Computed values

a-Ge₀.₇B₀.₃O₁.₁₃N₀.₄₈/4H-SiC by dielectric-dependent PBE0 (remark: a learned potential made the glass) -> calculated energy gap of the insulator 5.318 eV
monoclinic Cu₂C₂N₃H₂Br₂ (space group C2/c) by r²SCAN shifted to the HSE06 gap -> refractive index n (λ → ∞) 2.38, electronic contribution to the dielectric constant 5.64, long-wavelength birefringence 1.014, refractive-index anisotropy at 589 nm 1.555, direct absorption onset at α = 1 μm⁻¹ 1.71 eV, calculated E_onset − Eg 0.06 eV